Computed values

* YScO₃ (Ibca), interstitial Sc: r2SCAN with HSE06 band edges number of unpaired electrons (q = +3) 0.00, number of unpaired electrons (q = +2) 1, number of unpaired electrons (q = 0) 1, number of unpaired electrons (q = -1) 2, number of unpaired electrons (q = -3) 2
* Ba₄Zr₃O₁₀ (I4/mmm), Ba vacancy, site 4e at 0 0 0.3: r2SCAN with HSE06 band edges (remark: further charges may be stable) number of unpaired electrons (q = +2) 0.00, number of unpaired electrons (q = -1) 1, number of unpaired electrons (q = -2) 0.00